First-principles data

ZrRu4Zn2Ge [P4/mmm]
functional: DFT (PBEsol)
unit cell volume: 112.9 Å³
number of formula units Z: 1
volume per atom: 14.12 Å³

In2ScAl2N5 [R3m]
functional: DFT (PBE)
unit cell volume (hexagonal axes, 30 atoms): 406.3 Å³
volume per atom: 13.54 Å³

WZ InP
functional: PET-OMat-S+D3(BJ) (machine-learned potential)
unit cell volume: 102.3 Å³
number of formula units Z: 2

wurtzite CdSe
functional: vdW-DF2
unit cell volume (4 atoms): 129.0 Å³

NiRhPt4Al6 [I4/mmm]
functional: rev-vdW-DF2
unit cell volume (Z = 2): 340.2 Å³
volume per atom: 14.17 Å³

YInSi2O7 [C2]
functional: SevenNet-l3i5 (machine-learned potential)
unit cell volume: 283.0 Å³
number of atoms in the cell: 22

Ta2MoCo9 [P-3m1]
functional: EAM (force field)
unit cell volume (12 atoms): 147.4 Å³

rocksalt SrTe [Fm-3m]
functional: DFT (PBEsol)
unit cell volume: 288.3 Å³
number of atoms in the cell: 8